Simulation summary

Within DFT (r2SCAN), Eu2O7Si2Zn [P-421m, no. 113] is found to have a net magnetization of 1.17 μB/atom.

Within DFT (r2SCAN), CeLiOSb [P4/nmm, no. 129] is found to have a net magnetization of 0.00 μB/atom.

Within DFT (r2SCAN), O9Sr3Y4 [R32, no. 155] is found to have a net magnetization of 0.00 μB/atom.

Mn4Co8SnPb3 [Pm-3m] (+1.6% uniaxial strain along [001], other dimensions held) was studied in DFT-PBEsol, where its net magnetization equals 1.27 μB/atom.

Within r2SCAN+rVV10, Cd3HgSe8 [R-3, no. 148] is found to have a net magnetization of 0.00 μB/atom.

When BiFeO3 (perovskite) is measured, the saturation moment per atom is 0.01 μB (in a saturating field, 5 K, weak ferromagnetism of canted antiferromagnet, epitaxial film, SQUID magnetometry). Within DFT (r2SCAN), rhombohedral BiFeO3 [R3c] (+1% biaxial strain in the (11-20) plane) is found to have a net magnetization of 0.00 μB/atom.

Os4ReZr5 [R-3m, no. 166] was studied in DFT (r2SCAN), where its net magnetization equals 0.00 μB/atom.

Li2MnPt9 [P4/mmm, no. 123] was studied in DFT (r2SCAN), where its net magnetization equals 0.00 μB/atom.

Within r2SCAN+rVV10, Cd3Se2Te [Cc, no. 9] is found to have a net magnetization of 0.00 μB/atom.

Within optB88-vdW, Br6CsMnSc [P312, no. 149] is found to have a net magnetization of 0.56 μB/atom.

Within r2SCAN+U, HgNiMn2O6 [Cmcm] is found to have a net magnetization of 0.00 μB/atom.

CuGeLa2 [P21/m, no. 11] was studied in DFT (r2SCAN), where its net magnetization equals 0.00 μB/atom.

Within DFT (r2SCAN), N5W3 [Cm, no. 8] is found to have a net magnetization of 0.00 μB/atom.

Co4Zn9 [I-43m, no. 217] was studied in DFT (r2SCAN), where its net magnetization equals 0.49 μB/atom.

NiIr3 [I4/mmm] was studied in DFT (r2SCAN), where its net magnetization equals 0.32 μB/atom.

Within DFT (r2SCAN), Co2InNb2 [Cmmm, no. 65] is found to have a net magnetization of 0.00 μB/atom.

Within r2SCAN+rVV10, Br4O3U2 [C2/m, no. 12] is found to have a net magnetization of 0.00 μB/atom.

Within r2SCAN+U, Li2NiO4Zr [I-4m2, no. 119] is found to have a net magnetization of 0.00 μB/atom.

Within DFT (r2SCAN), C2GaMo3 [Pmc21, no. 26] is found to have a net magnetization of 0.00 μB/atom.

Within r2SCAN+U, Ba3Fe2O9Ti [P-3m1, no. 164] is found to have a net magnetization of 0.20 μB/atom.

BaCoO8S2 [P-3, no. 147] was studied in r2SCAN+U, where its net magnetization equals 0.00 μB/atom.

Within DFT (r2SCAN), As2HgZn [P42/m, no. 84] is found to have a net magnetization of 0.00 μB/atom.

Gd2Cu2O2TeSe [P4mm] was studied in DFT (r2SCAN), where its net magnetization equals 0.00 μB/atom.

Within r2SCAN+U+rVV10, Cl6CrFr2Na [Fm-3m, no. 225] is found to have a net magnetization of 0.00 μB/atom.

Within DFT (r2SCAN), Co2Ga3RuZr3 [P-62m, no. 189] is found to have a net magnetization of 0.00 μB/atom.

Mg4VO5 [I4/m] was studied in PBEsol+U (remark: not the ground state), where its net magnetization equals 0.30 μB/atom.

Ni6ZnSn [P-6m2] was studied in DFT (r2SCAN), where its net magnetization equals 0.21 μB/atom.

Within DFT (r2SCAN), Hf3Sc14Zn31 [P3m1, no. 156] (remark: the magnetic order is undecided) is found to have a net magnetization of 0.03 μB/atom.

O5V2 [Fdd2, no. 43] was studied in r2SCAN+rVV10, where its net magnetization equals 0.00 μB/atom.

Within DFT (r2SCAN), Mn2NiTe4 [C2/m, no. 12] is found to have a net magnetization of 0.90 μB/atom.

N4ScTi5 [Fddd, no. 70] was studied in DFT-PBEsol, where its net magnetization equals 0.00 μB/atom.

Within DFT-PBEsol, ZrCo2Ge [Immm] is found to have a net magnetization of 0.50 μB/atom.